DFT results

compound; space group; method; remark; result
Fe₂NiSi; #44; HSE12; another spin order may be lower; total spin moment 6.0 μB per formula unit
MnNi₄Ga₃; #166; r²SCAN; -; net magnetic moment per f.u. 4.60 μB
Ba₅CAs₂; #12; r²SCAN; the magnetic order is undecided; total magnetic moment 0.9 μB/formula unit
Ba₃Sr₄Ge₁₃; #11; PBEsol; -; net moment per formula unit 0.00 μB